Calculated properties

Calculations on Rh2InGa2 in P4/mbm with r2SCAN yield a cell volume (10 atoms) of 156.6 Å³ and a volume per atom of 15.66 Å³.